[derived from HSE06, and from the study of a defect (r2SCAN, against HSE06's band edges, with one trapped carrier's self-interaction removed)] CaFe2O4-type strontium yttrium oxide, Ca on the Y site (CaY): energy distance of the dopant acceptor level from the valence or conduction band edge, whichever is closer = 0.97 eV